{"formula": "Li3Pd2Sb", "sg": "I41/amd", "xc": "r2SCAN", "heat of formation [eV/atom]": -0.57}
{"formula": "BaLaIn", "sg": "P4/nmm", "xc": "r2SCAN", "heat of formation [eV/atom]": -0.44}